First-principles data

Compound	Space group	Method	Result
CdZnSSe	Pmm2	PET-MAD-S 1.6 (machine-learned potential)	volume of the unit cell 95.67 Å³; number of atoms in the cell 4
ZrNiSi	I4/mmm	PET-OMat-S (machine-learned potential)	volume of the unit cell (12 atoms) 182.7 Å³
WSeBr4	I4	r²SCAN+D4	volume of the unit cell (12 atoms) 388.9 Å³
LiMnCl3	P-1	r²SCAN	volume of the unit cell (20 atoms) 411.0 Å³
CdHgZn2Te4	Amm2	r²SCAN	volume of the unit cell 509.0 Å³; number of formula units Z 2; volume per atom 31.81 Å³
In3S4	P-43m	r²SCAN	volume of the unit cell 195.1 Å³; number of formula units Z 1
Sc7Ni2Te2	Imm2	r²SCAN+rVV10	volume of the unit cell (22 atoms) 468.8 Å³; volume per atom 21.31 Å³
Mg3P2	P-3m1	PBE	volume of the unit cell (5 atoms) 99.81 Å³
In3Te2	C2/m	MACE-MPA-0 (machine-learned potential)	volume of the unit cell 319.9 Å³; number of formula units Z 2
Cr2VO4	Fd-3m	PBEsol	volume of the unit cell (Z = 8) 586.2 Å³
CaCuGa	Imm2	r²SCAN	volume of the unit cell 233.4 Å³; number of formula units Z 4; volume per atom 19.45 Å³
Ni4NbGe3	Pm	PBE	volume of the unit cell (Z = 1) 110.0 Å³
V4W	R-3m	r²SCAN+SOC	volume of the unit cell (hexagonal axes) 206.4 Å³; number of formula units Z 3
Sr2AlBiO6	I4/m	r²SCAN	volume of the unit cell 250.3 Å³; number of formula units Z 2
Cu2HgSnSe3S	Cm	r²SCAN	volume of the unit cell (16 atoms) 380.8 Å³
SnGeO4	I4_1md	LDA	volume of the unit cell 253.2 Å³; number of formula units Z 4
Pd2PtSn	F-43m	r²SCAN	volume of the unit cell (16 atoms) 259.4 Å³
cubic LaAlO3	Pm-3m	SevenNet-0 (machine-learned potential)	volume of the unit cell 55.36 Å³; number of atoms in the cell 5; volume per atom 11.07 Å³
Zn2SeTe	P3m1	LDA	volume of the unit cell 196.5 Å³; number of formula units Z 2
zinc blende MgTe	-	LDA	volume of the unit cell 258.6 Å³; number of atoms in the cell 8; volume per atom 32.33 Å³
InGa2P3	P63mc	PBEsol	volume of the unit cell 265.5 Å³; number of formula units Z 2
LiPd7	Fm-3m	RPBE	volume of the unit cell (32 atoms) 493.6 Å³
CsKCd2Sb2	C2/m	PET-MAD-S 1.6 (machine-learned potential)	volume of the unit cell (12 atoms) 450.9 Å³
ZrGe	Fm-3m	PET-OMAD-S (machine-learned potential)	volume of the unit cell 158.1 Å³; number of formula units Z 4